| formula | symmetry | case | method | remark | result | experimental value |
|---|---|---|---|---|---|---|
| C8H9BCuF6N4 | P4/nbm | - | r2SCAN+rVV10 | - | gap slope with pressure -14.5 meV/GPa; theoretical gap slope with log volume 0.53 eV; theoretical least direct gap slope with log volume 0.52 eV; hydrostatic bulk modulus 36.4 GPa | - |
| Nb3Ru4Al | P4/mmm, #123 | - | r2SCAN meta-GGA | - | absorption of a small sphere in water (400 to 700 nm) 7.5 μm²/μm³; absorption of a small sphere in water (700 to 1350 nm) 4.1 μm²/μm³ | - |
| ScAlCO | R-3m, #166 | - | r2SCAN + SOC | The undoped crystal's own electrons and holes change the coefficient by 10 μV/K or more up to 10¹⁸ per cm³ at 600 K and up to 10¹⁹ at 900 K, and the second set's often at heavier doping and lower temperature too. Those values hang on the gap, and on giving electrons and holes the same relaxation time. r2SCAN usually makes a gap too narrow. HSE06 gives these bands a gap of 1.18 eV | undoped conductivity over relaxation time (a, 300 K) 4.6e-05 ×10¹⁸ per Ω m s; undoped conductivity over relaxation time (a, 600 K) 0.049 ×10¹⁸ per Ω m s; undoped conductivity over relaxation time (a, 900 K) 0.60 ×10¹⁸ per Ω m s; undoped conductivity over relaxation time (c, 300 K) 6e-06 ×10¹⁸ per Ω m s; undoped conductivity over relaxation time (c, 600 K) 0.0050 ×10¹⁸ per Ω m s; undoped conductivity over relaxation time (c, 900 K) 0.052 ×10¹⁸ per Ω m s | - |
| FeIn2PuO8 | Cmmm, #65 | - | r2SCAN+U | - | theoretical band gap 1.10 eV | - |
| GaN | Fmm2, #42 | - | HSE06 hybrid DFT | - | theoretical band gap 1.91 eV | GaN (2H, P63mc): band gap 3.39 eV (direct) |
| Nb3NiC | Cmcm, #63 | - | r2SCAN meta-GGA | - | width of hyperbolic range 0.00 eV; mean interband ε2 from 800 to 2500 nm 46 | - |
| double perovskite Ba2MgWO6 | - | - | r2SCAN, corrected for spin-orbit coupling | - | formation energy -3.00 eV/atom | - |
| Ba2SiTe4 | P21/m, #11 | - | r2SCAN+rVV10 | - | theoretical band gap 1.41 eV | - |
| Cu2Au2Ge | C2/m, #12 | - | r2SCAN meta-GGA | - | quadrupole coupling size (Ge) 23.5 MHz; highest NQR line (Ge) 3.85 MHz | - |
| RaMnN3 | Cmcm, #63 | neutral Va_Mn, 30-atom cell | DFT (PBEsol) | - | mean outward shift of the defect site's first shell of neighbours 0.389 Å; largest shift of a host atom 0.618 Å | - |
| Rb3TaBr2F6 | C2/m, #12 | - | r2SCAN shifted to the HSE06 gap | - | onset of direct absorption at 1 per μm 4.76 eV; theoretical onset above band gap 0.30 eV; onset of direct absorption at 10 per μm 7.39 eV; direct absorption at 589 nm 0.00 per μm; efficiency of an ideal solar cell 0.5 μm thick by direct absorption 0.0 % | - |
| YInTe2 | P2/m | - | r2SCAN+rVV10 | - | elastic constant (C46) 0.6 GPa | - |
| cubic In2O3 | - | Mo_In–Si_In complex | HSE06 hybrid DFT | shallow levels aren't counted | highest stable charge 4 e; lowest stable charge 2 e | - |
| Pd5Cu2Ag | I4/mmm, #139 | - | r2SCAN meta-GGA | - | resistivity times mean free path along worst axis 10.4 ×10⁻¹⁶ Ω m² | - |
| GdPtBi | F-43m | - | r2SCAN+rVV10 | - | volume 25.2 Å³/atom | - |
| Ba4HfTi3O12 | I4mm | (100) surface, ending in HfTi3O8 over Ba4O4, from the bulk band edges | r2SCAN meta-GGA | - | surface ionization energy 6.58 eV | - |
| MgTiCu4 | P4/mmm, #123 | neutral Va_Ti, 24-atom cell | BLYP | doubtful | net spin moment of the cell 1.002 μB | - |
| a-Ga40O60 | - | S_Ga, mean over sites | HSE06 hybrid DFT | this method failed its lab check; a learned potential made the glass | effective correlation energy U (charge +2) -2.60 eV; effective correlation energy U (charge +1) 2.67 eV | - |
| SnN2S2 | C2/m, #12 | - | r2SCAN+rVV10 | - | elastic constant (C46) -1.7 GPa | - |
| AlWN3 | P21/m, #11 | - | r2SCAN meta-GGA | - | static dielectric constant 13.4 | - |
| C16H28Co2N2O22P4 | P-1, #2 | - | r2SCAN+rVV10 | - | elastic constant (C24) 5.8 GPa; elastic constant (C25) -1.9 GPa; elastic constant (C26) 1.5 GPa; elastic constant (C34) 8.4 GPa; elastic constant (C35) -16.8 GPa; elastic constant (C36) -5.5 GPa | - |
| In2CrF4 | P2/m | - | r2SCAN+U+rVV10 | - | resistivity times mean free path along worst axis 877 ×10⁻¹⁶ Ω m² | - |
| beta-Si3N4 | P63/m | P on Si's site next to interstitial O | r2SCAN meta-GGA | the host may rearrange around P_Si–O_i(-3) | transition level above valence band (-1/-3) 4.25 eV | - |
| Hf2TaSe4Te2 | C2/m, #12 | +2.25% shear strain between [010] and [001] | r2SCAN+D3(BJ) | - | density of states within about 0.2 eV of the Fermi level 0.338 states/eV per atom; energy relative to the unstrained cell 1.297 meV/atom; shear stress 0.712 GPa | - |